First-principles data

| compound | space group | functional | remark | dissociative adsorption energy of CH4 with fragments on neighboring sites, relaxed and evaluated with a machine-learned potential [eV] |
|---|---|---|---|---|
| Cr4InSe8(100) surface | F-43m | PET-MAD, on structures that it relaxed and DFT didn't | on (100), nearest to Cr | 1.92 |